Crystal & Symmetry & Functional & Result \\
\hline
monoclinic TaNb$_{4}$Al & #12 & r²SCAN & unscreened Drude plasma energy 4.29 eV; minimum principal-axis bare plasma energy ħω_p,min 3.31 eV; first (lowest) plasmon energy 19.95 eV; −ε′/ε″ (633 nm) 0.27; fraction of incident sunlight absorbed by an opaque specimen 35 %; daylight transmittance of a 10 nm film 19 % \\
orthorhombic ErPt$_{3}$Al$_{5}$ & #62 & r²SCAN & unscreened Drude plasma energy 3.99 eV; minimum principal-axis bare plasma energy ħω_p,min 2.77 eV; first (lowest) plasmon energy 17.66 eV; −ε′/ε″ (633 nm) 0.57; fraction of incident sunlight absorbed by an opaque specimen 37 %; daylight transmittance of a 10 nm film 35 % \\
Ba2NiCuIn6 & R-3m & r²SCAN & unscreened Drude plasma energy 2.99 eV; minimum principal-axis bare plasma energy ħω_p,min 2.82 eV; first (lowest) plasmon energy 10.50 eV; −ε′/ε″ (633 nm) 0.63; fraction of incident sunlight absorbed by an opaque specimen 34 %; daylight transmittance of a 10 nm film 22 % \\
cubic Ba$_{2}$ScGeO$_{6}$ & #225 & r²SCAN & unscreened Drude plasma energy 1.83 eV; first (lowest) plasmon energy 1.15 eV; extent of the optically clear region above the plasmon energy 0.49 eV; fraction of incident sunlight absorbed by an opaque specimen 81 %; daylight transmittance of a 10 nm film 96 %; average interband contribution to Im(ε) in the 800–2500 nm range 1.3 \\